Computed values

[r²SCAN + SOC] rock-salt lanthanum mononitride (Fm3̄m), p-type transport (remark: The undoped crystal's own electrons and holes change the coefficient by 10 μV/K or more up to 10¹⁹ per cm³ at 300 K, up to 10²⁰ at 600 K and up to 10²⁰ at 900 K, and the second set's often at heavier doping and lower temperature too. Those values, of which some even have their sign reversed, hang on the gap, and on giving electrons and holes the same relaxation time. r2SCAN usually makes a gap too narrow. HSE06 gives these bands a gap of 0.65 eV): Seebeck coefficient α for a doping density of 1e+18/cm³ at 900 K = -55 μV/K, Seebeck coefficient α for a doping density of 1e+19/cm³ at 900 K = -43 μV/K, Seebeck coefficient α for a doping density of 1e+20/cm³ at 900 K = 81 μV/K, Seebeck coefficient α for a doping density of 1e+21/cm³ at 900 K = 176 μV/K
[r2SCAN] CoNiPd4 (C2/m): resistivity × MFP, worst axis = 33.7 ×10⁻¹⁶ Ω m²
[r²SCAN+rVV10] tetragonal PtS(100)/rhombohedral Ge₄As₂Te₇(0001) interface: ideal work of separation (W_sep) = 1.15 J m-2, minimum distance across the interface d_min = 2.64 Å, interfacial dipole energy = 0.90 eV
[r2SCAN] Cs₂H₂SSe (P1̄): unit cell dimension a = 7.403 Å, b = 7.413 Å, c = 7.957 Å, density ρ = 3.199 g cm⁻³, average nearest-neighbor distance ⟨dNN⟩ = 2.035 Å, distance from sulfur to the closest atom in its first coordination shell = 1.343 Å
[r2SCAN] Cd₂Mg₆Ba (P4/mmm): main component Vzz of the EFG tensor at Ba = 3.55 ×10²¹ V/m², ηQ(Ba) = 0.00, unsigned quadrupole coupling constant (QCC) of Ba = 20.2 MHz, highest Ba NQR frequency = 10.1 MHz, main component Vzz of the EFG tensor at Cd = -2.18 ×10²¹ V/m², ηQ(Cd) = 0.00
[r2SCAN] mercury chromium selenide (Fd3̄m): Fermi-level density of states = 0.002 per eV per atom
[r2SCAN] GaY₄S₂ (Cmcm): number of electrons in occupied 4d states per Y atom = 2.1, yttrium 4d band centre (filled states only, Fermi level at zero) = -2.50 eV, number of electrons in occupied 4s states per Ga atom = 1.2, gallium 4s band centre (filled states only, Fermi level at zero) = -6.13 eV, number of electrons in occupied 4p states per Ga atom = 2.6, gallium 4p band centre (filled states only, Fermi level at zero) = -1.55 eV
[HSE06] PdClF₃ (P1): theoretical band gap Eg = 0.53 eV
[HSEsol] ordered Mg₀.₅Cd₀.₅Se (P4/mmm): theoretical lowest direct band-gap energy E_dir = 1.407 eV
[r²SCAN+rVV10] Rb3Pu3NbS8 (R-3m): E_hull = 80 meV/atom, atomisation energy per atom = 4.75 eV/atom, density ρ = 5.20 g cm⁻³, formation energy E_f calculated with spin–orbit coupling (SOC) = -1.746 eV/atom
[PET-MAD-S 1.6 (machine-learned potential)] SnSrS₂F (P4/nmm), neutral sulfur-on-tin antisite (SSn), 40-atom supercell, elemental reference states: defect formation energy = 1.94 eV
[r2SCAN] Sn₂Ga₃NiY₃ (P6̄2m): number of electrons in occupied 4d states per Y atom = 2.1, yttrium 4d band centre (filled states only, Fermi level at zero) = -2.48 eV, number of electrons in occupied 3d states per Ni atom = 8.8, nickel 3d band centre (filled states only, Fermi level at zero) = -2.12 eV, number of electrons in occupied 4s states per Ga atom = 1.1, gallium 4s band centre (filled states only, Fermi level at zero) = -6.62 eV
[PET-OMat-S (machine-learned potential)] CuNi₆Ta (P6̄m2): softest optical mode frequency at q = 0 (negative if unstable) = 104.0 cm^-1
[r²SCAN with HSE06 band edges] calcium pyrotantalate (C2/m), lanthanum substitutional on calcium (LaCa): (+1/0) thermodynamic transition level above the valence band edge = 5.05 eV, (+1/0) thermodynamic transition level below the conduction band edge = 1.20 eV
[r²SCAN+rVV10] Bi₂Sn₂RbCs (P3m1): number of electrons in occupied 5p states per Sn atom = 2.6, barycentre of the filled part of the Sn 5p band referenced to the valence band edge Ev = -2.21 eV, number of electrons in occupied 6s states per Bi atom = 1.8, barycentre of the filled part of the Bi 6s band referenced to the valence band edge Ev = -10.98 eV, number of electrons in occupied 6p states per Bi atom = 3.6, barycentre of the filled part of the Bi 6p band referenced to the valence band edge Ev = -2.39 eV
[perturbation theory (r²SCAN+U)] NiBi₂O₄ (P4/ncc), temperature: 600, bands: hse06, carriers: holes, doping: 19: clamped-ion permittivity ε∞ used for AMSET transport calculations = 6.2
[r2SCAN] La2Pd4SnP3 (P-4m2): CIELAB lightness L* = 74, CIELAB a* = -3, yellowness (b*) = 6, C* = 6
[r²SCAN with HSE06 band edges] trilithium heptaphosphide (P2₁2₁2₁), missing phosphorus atom (VP), site 4a: 0.03 0.94 0.57 (remark: further charges may be stable): number of singly occupied orbitals in the +1 charge state = 0.00, number of singly occupied orbitals in the -1 charge state = 0.00, number of singly occupied orbitals in the -2 charge state = 1, number of singly occupied orbitals in the -3 charge state = 0.00
[HSE06] 2H-WS2 (P63/mmc), O on S's site next to O on S's site (remark: shallow levels aren't counted): charge state with the lowest formation energy at every EF in the gap = 0 e
[r2SCAN] La2Ti3O9 (P-1): electron DOS mass mde = 4.9 m_0, effective density of states at the conduction band edge at 300 K = 2.7e+20 cm⁻³, gap to the next-higher conduction band = 0.29 eV, hole effective mass mh* = 4.3 m_0, m*_DOS,h = 6.4 m_0, effective valence band density of states (300 K) = 4.1e+20 cm⁻³
[B3LYP] Zn₂₄PbCa₇O₃₂ (P1), spin polarization neglected: theoretical band gap Eg = 2.20 eV
[r2SCAN] CuNb₅B₃ (Pm): density ρ = 7.98 g cm⁻³, E_hull (compound itself excluded from the hull) = 38 meV/atom, atomisation energy per atom = 6.63 eV/atom, total density of states (TDOS) at EF = 0.33 per eV per atom
[r2SCAN] Ga₂RuMg (Cmcm): main component Vzz of the EFG tensor at Mg = -2.57 ×10²¹ V/m², ηQ(Mg) = 0.63, unsigned quadrupole coupling constant (QCC) of Mg = 12.4 MHz, highest Mg NQR frequency = 3.47 MHz, main component Vzz of the EFG tensor at Ru = 1.84 ×10²¹ V/m², ηQ(Ru) = 0.47
[PBEsol] hexagonal Pd₂Ge, under biaxial strain of +2% in the (0001) plane: near-Fermi-level density of states (DOS, window half-width ≈ 0.2 eV) = 0.242 states/eV per atom, E(ε) − E(0) = 2.778 meV/atom, average of the two in-plane principal stresses (tension taken as positive) = 0.813 GPa
[r2SCAN] ZnPd₂Sr₂ (C2/c): single-crystal elastic constant C46 = 4.8 GPa
[r²SCAN+U] ZrCr₂NiO₆ (Pc): volume = 10.1 Å3/atom
[r2SCAN] NaB₁₃C₂ (Imma): theoretical band gap Eg = 2.75 eV
[r2SCAN] RuMgLa₂C (P4/mmm): free-carrier plasma energy without interband screening = 3.57 eV, lowest principal unscreened plasma frequency = 3.38 eV, lowest plasmon excitation energy = 5.68 eV, plasmonic quality factor −ε1/ε2 at 633 nm = 0.19, opaque-surface solar absorptance α_sol = 44 %, visible light transmission (VLT) through a 10 nm film = 29 %
[r²SCAN+rVV10] Gd₆Cs₂N₂Te₇ (C2/m): energy separation to the next valence band of the same spin = 0.31 eV
[TM] Al₅Ni (I4/mcm): E_form = -0.21 eV/atom
[r2SCAN] In₄YSrO₈ (R3m): mean net atomic charge of Sr from Bader analysis = 1.59 e, mean net atomic charge of Y from Bader analysis = 2.23 e, mean net atomic charge of In from Bader analysis = 1.77 e, mean net atomic charge of O from Bader analysis = -1.36 e
[HSE06] Fe₂FrCl₈ (C2/m): largest sphere-integrated Fe moment magnitude = 3.84 μ_B, largest sphere-integrated Cl moment magnitude = 0.15 μ_B